DFT results

| Crystal | Symmetry | Functional | Result |
|---|---|---|---|
| Y2P | Pnma | r2SCAN | yttrium 4d density of states at the Fermi energy per eV per yttrium atom 0.68; phosphorus 3p density of states at the Fermi energy per eV per phosphorus atom 0.076 |
| Au2In2Ga intermetallic | P21/m | r2SCAN | gold 5d density of states at the Fermi energy per eV per gold atom 0.088; indium 5s density of states at the Fermi energy per eV per indium atom 0.091; indium 5p density of states at the Fermi energy per eV per indium atom 0.35; gallium 4s density of states at the Fermi energy per eV per gallium atom 0.13; gallium 4p density of states at the Fermi energy per eV per gallium atom 0.43 |